First-principles data

TiFe6Ge6 [P6/mmm] / r2SCAN / bulk modulus: 142 GPa
Pt<sub>9</sub>WMg<sub>2</sub> [P4/mmm] / r2SCAN / bulk modulus: 230 GPa
MnCo<sub>5</sub>Se<sub>8</sub> [F-43m] / r2SCAN / bulk modulus: 88 GPa
Ca3Zn2Ge2 [C2/m] / r2SCAN / bulk modulus: 47 GPa
C12H14O2S [P-1] / r²SCAN+rVV10 / bulk modulus: 13 GPa
W<sub>2</sub>VB<sub>3</sub> [Cmcm] / r²SCAN+D4 / bulk modulus: 345 GPa
Ni<sub>3</sub>Sr<sub>3</sub>Si<sub>7</sub> [Amm2] / r2SCAN / bulk modulus: 92 GPa
In<sub>2</sub>NiLu [Cmcm] / PET-OMat-S (machine-learned potential) / bulk modulus: 83 GPa
GeSeS [I2<sub>1</sub>2<sub>1</sub>2<sub>1</sub>] / r²SCAN+rVV10 / bulk modulus: 25 GPa
CsN<sub>2</sub>H<sub>5</sub> [Pnma] / r2SCAN / bulk modulus: 14 GPa
BaO<sub>2</sub>F<sub>3</sub> [P-1] / r²SCAN+rVV10 / bulk modulus: 18 GPa
Hf<sub>5</sub>Ge<sub>3</sub> [P6<sub>3</sub>/mcm] / PBEsol / bulk modulus: 143 GPa
NiFeN [P4/mmm] / r2SCAN / bulk modulus: 199 GPa
Y6AgGa5 [Cmmm] / r2SCAN / bulk modulus: 71 GPa
tetragonal Co1 Ga8 Ho2 [P4/mmm, No. 123] / r2SCAN / bulk modulus: 88 GPa
tungsten dioxide [P2<sub>1</sub>/c] / r²SCAN+U / bulk modulus: 150 GPa